Simulation summary

Task: estimate the DFT (r2SCAN) result for Ra2Sr4Ge3N4 in Ccce, orthorhombic.
Answer: magnetic moment 0.00 μB/formula unit

Q: What does r2SCAN-L give for CoTeMoO6 in P21212 (remark: not the ground state)?
A: The magnetic moment is 3.00 μB/formula unit.